DFT results

## YP5 [P21/m, monoclinic], temperature: 300, bands: hse06, carriers: holes, doping: 19
strained cells' levels (r2SCAN, without spin-orbit coupling) results
deformation potential constant for holes: 1.0 eV

## wurtzite-kesterite ZnAg2SiS4, temperature: 300, bands: hse06, carriers: holes, doping: 19
strained cells' levels (r2SCAN, without spin-orbit coupling) results
deformation potential constant for holes: 1.9 eV

## SnIn2K2O6 [C2/m, monoclinic]
strained cells' levels (r2SCAN, without spin-orbit coupling) results
deformation potential constant for holes: 1.5 eV

## RbSmSe2 [R-3m]
r2SCAN results
deformation potential constant for holes: 2.5 eV
hole drift mobility along the second-best axis at T = 300 K from AMSET: 23 cm2/V·s
AMSET electrical conductivity at 300 K for a hole concentration of 10¹⁹ cm⁻³: 53 S/cm

## Na2ZrS3 [C2/m], temperature: 300, bands: hse06, carriers: holes, doping: 19
strained cells' levels (r2SCAN, without spin-orbit coupling) results
deformation potential constant for holes: 1.8 eV

## Be4ZnSe5 [Imm2, orthorhombic], temperature: 300, bands: hse06, carriers: holes, doping: 19
strained cells' levels (r2SCAN, without spin-orbit coupling) results
deformation potential constant for holes: 3.0 eV